Computed values

## rock-salt yttrium monoxide
linear response in PBEsol results
λ: 1.02